Calculated properties

hexagonal lanthanum oxide (P3̄m1), pair made of a substitutional Si impurity at the La site and a substitutional N impurity at the O site | r2SCAN (remark: the host may rearrange around N_O(+1)) | E_bind for (N_O-Si_La)²⁺ formed from N_O⁺ + Si_La⁺ (positive means attraction) 0.77 eV